Simulation summary

Compound  Space group  Case  Theory  Remark  E_form of the lowest-energy stoichiometric antisite pair [eV]
tetragonal SmRu2Ge2  No. 139  elements: metals  r²SCAN  -  3.24
Ir2Pt  P-3m1  -  r²SCAN  -  0.17
tetragonal Ca2BeSb2  No. 122  elements: metals  r²SCAN+rVV10  another defect is cheaper  3.93
monoclinic MnSiTe3  No. 12  -  r²SCAN  -  1.30